DFT results

PBEsol run on Mg2TeSO8 (space group P-4m2) finished: V/N = 23.0 Å³/atom
r²SCAN+U run on h-indium manganite (space group P6_3cm, #185) finished: calculated E_g^dir = 1.18 eV